Calculated properties

| crystal | symmetry | system | expt. | method | remark | result |
|---|---|---|---|---|---|---|
| rhombohedral tricalcium tungstate | R3̄ | substitutional nitrogen on the oxygen site (N(O)), Wyckoff site 18f, x = 0.03, y = 0.18, z = 0.9, optimal growth conditions for forming this defect | - | r²SCAN with HSE06 band edges | - | defect formation enthalpy with the Fermi energy at midgap 2.11 eV |
| tetragonal FeAu | P4/mmm | - | - | r²SCAN | - | net spin moment 1.56 μB/atom |
| triclinic Cs₂Al₂O(AsO₄)₂ | P1̄ | - | - | r²SCAN | - | As rms displacement from equilibrium along a, ⟨u_a²⟩^(1/2), at 298 K 0.091 Å; root mean square displacement (RMSD) of As along the crystallographic b axis at 298 K 0.105 Å; rms thermal displacement of As atoms parallel to c at 298 K 0.103 Å; O rms displacement from equilibrium along a, ⟨u_a²⟩^(1/2), at 298 K 0.132 Å; root mean square displacement (RMSD) of O along the crystallographic b axis at 298 K 0.142 Å; rms thermal displacement of O atoms parallel to c at 298 K 0.138 Å |
| tetragonal Sr₂Pd₂Pt₂P₃ | I4̄m2 | - | - | r²SCAN | - | B_0 118 GPa |
| triclinic C₈H₆I₄ | P1̄ | external pressure of 3 GPa | - | HSE06+D3(BJ) | - | calculated smallest valence-to-conduction band gap at the same k-point 3.292 eV; hole effective mass (harmonic mean over directions) 0.786 m0 |
| monoclinic La₃Mg₂Ge₄ | C2/m | - | - | r²SCAN | - | average Bader charge of La 1.38 e; average Bader charge of Mg 1.50 e; average Bader charge of Ge -1.79 e |
| orthorhombic Cu₂HgSiSe₂S₂ | Fmm2 | substitutional nitrogen on the selenium site (N(Se)) | - | r²SCAN with HSE06 band edges | further charges may be stable | (-/0) thermodynamic transition level above the valence band edge 0.44 eV; (-/0) thermodynamic transition level below the conduction band edge 0.88 eV |
| cubic Ni₈RhSe₈ | Fm3̄m | - | - | HSE | - | magnitude of the largest Ni magnetic moment within atomic spheres 0.81 Bohr magnetons; magnitude of the largest Rh magnetic moment within atomic spheres 0.27 Bohr magnetons |
| tetragonal Rh₅Cu | P4/mmm | (110) surface plane, film thickness 3.8 Å | - | LDA | doubtful: it includes the strain energy of another functional's geometry | γ_surf 2.88 J m⁻² |
| tetragonal YFe₂Al₂ | I4/mmm | - | - | GGA-PBEsol | without LO-TO splitting | highest Γ-point phonon frequency 347 1/cm |
| orthorhombic CdZn₄Te₄Se | Imm2 | - | - | r²SCAN+rVV10 and r²SCAN | signs depend on the cell's orientation | piezoelectric tensor component e15 0.00 C/m2; piezoelectric tensor component e24 0.01 C/m2; piezoelectric tensor component e31 0.00 C/m2; piezoelectric tensor component e32 0.00 C/m2; piezoelectric tensor component e33 0.01 C/m2 |
| orthorhombic CaLa₂Au₃ | Cmmm | - | - | r²SCAN | - | DOS at E_F with SOC 0.70 per eV per atom |
| triclinic BaBiVO₅ | P1̄ | - | - | r²SCAN | - | V/N 17.3 Å³ per atom |
| orthorhombic lead monotelluride | Cmcm | - | PbTe (Fm-3m): shear modulus = 21.1 GPa (300 K, ultrasonic pulse-echo), Poisson's ratio = 0.26; PbTe (NaCl type, Fm-3m): longitudinal speed of sound = 2900 m/s, or 2.9 km/s, transverse speed of sound = 1600 m/s; PbTe (cubic, Fm-3m): Young's modulus = 56 GPa (polycrystal, 293 K, isotropic average from single-crystal data) | r²SCAN | - | VRH shear modulus G 21.60 GPa; isotropic Young's modulus in the Voigt–Reuss–Hill (VRH) scheme 55.19 GPa; energy relative to the NiAs-type phase 1.10 meV/atom; polycrystalline Poisson's ratio ν (Hill average) 0.278; polycrystalline longitudinal sound velocity 2.992 km/s; polycrystalline transverse sound velocity 1.660 km/s |
| interface between Rh₂Si and CdSe(0001) | - | - | - | r²SCAN | - | γ_int 1.14 J m⁻² |
| Pb4SnSe2Te3 | Fmm2 | Sb substituting for Pb (site 3 of 4), 1 in 12 | - | r²SCAN | doubtful: the k-mesh, or the interpolation on it, may be too coarse | lattice parameter a 6.331 Å; b 6.396 Å; average distance from the dopant site to its 6 nearest neighbors 3.061 Å |
| tetragonal BeZnSi₂As₄ | I4̄2m | - | - | GGA-PBEsol | - | electron band mass 0.16 m0 |
| CaRhH3 | Pm-3m | - | - | the RPA on the bulk modulus (on r²SCAN's orbitals) | - | B_RPA 112 GPa |
| tetragonal MnCd₄In₈Sn₃As₁₆ | I4̄m2 | (001) surface plane | - | r²SCAN+rVV10 | - | γ_surf 0.90 J m⁻² |
| orthorhombic CrRu₂ | Cmcm | - | - | r²SCAN | - | maximum atomic magnetic moment μ_max 2.19 Bohr magnetons; J_s 0.00 T; magnitude of the spin polarisation of the Fermi-level density of states 0.00 %; energy of the lowest non-ferromagnetic order relative to the ferromagnetic state -81 meV per magnetic atom |
| Ir2PdZn4 | I4/mmm | - | - | HSE | - | density of states within about 0.2 eV of the Fermi energy 0.117 states/eV per atom; VRH shear modulus G 77.80 GPa; isotropic Young's modulus in the Voigt–Reuss–Hill (VRH) scheme 201.1 GPa; elastic stiffness constant C11 224.7 GPa; elastic stiffness constant C12 127.5 GPa; elastic stiffness constant C13 124.5 GPa |
| Ba2CrWO6 | I4/mmm | - | - | r²SCAN+U shifted to the HSE06 gap | - | calculated absorption edge offset above E_g 0.58 eV; photon energy hν at the 10 per micron onset of direct absorption 3.37 eV; direct contribution to the absorption coefficient at 589 nm 0.00 per μm; photovoltaic efficiency limit of a 0.5 μm film from direct optical transitions 7.5 % |
| Nb2FePd | P4/mmm | - | - | r²SCAN | - | reflectivity at 450 nm 57 %; reflectivity at 550 nm 57 %; reflectivity at 633 nm 60 %; reflectivity at 650 nm 61 % |
| CdSe(110) [F4̄3m]/Y₃Al₅O₁₂(110) [Ia3̄d] interface | - | - | - | r²SCAN+rVV10 | - | shortest interatomic distance across the interface 2.15 Å |
| monoclinic KNbS₂ | P2₁/m | - | - | r²SCAN+rVV10 | - | shear modulus μ 43 GPa; tensile modulus 108 GPa |
| tetragonal ordered Ga₀.₂Al₀.₈As | I4̄m2 | uniaxial [110] strain of +2%, laterally clamped | - | r²SCAN+rVV10 | doubtful | electron band mass 0.33 m0 |
| KScNb6Cl18 | R3 | - | - | r²SCAN | - | occupation n_3p per K atom 6.0; occupied K 3p band centre relative to the VBM -14.41 eV; occupation n_3d per Sc atom 1.4; occupation n_4d per Nb atom 3.8; occupied Nb 4d band centre relative to the VBM -3.19 eV; occupation n_3p per Cl atom 5.4 |
| monoclinic Co₂Rh₅Ir₂ | C2/m | - | - | r²SCAN | - | calculated VBM–CBM gap 0.00 eV |
| α-europium(III) molybdate | - | - | - | r²SCAN | - | shear modulus μ 31 GPa; tensile modulus 80 GPa |
| tetragonal Tl₂SbBi | I4̄2d | - | - | mBEEF | - | heat of formation 0.04 eV/atom |
| monoclinic gallium sesquioxide | - | substitutional beryllium on the gallium site next to substitutional chlorine on the oxygen site (Be(Ga)–Cl(O)) | - | HSE | another spin is within 0.1 eV | spin magnetic moment in the +2 charge state 0 Bohr magnetons |
| a-Sb₂₀Te₄₃Se₃₇ (at.%) | - | - | - | r²SCAN+rVV10 | a learned potential made the glass; its conductivities tend to be high | Cahill-Watson-Pohl minimum thermal conductivity at T = 300 K 0.25 W/(m·K); high-temperature k_min from the Cahill model 0.25 W/(m·K); longitudinal sound velocity v_l 2.23 km/s; transverse sound velocity v_t 1.21 km/s |